DFT-HSE06 gives BaFe2Cl8 [C2/c] a calculated E_gap of 3.67 eV.

N12-SX predicts that RbPtO6I [P312] (ε_biax = +1.6% in the (11-20) plane) has a calculated E_gap of 3.84 eV.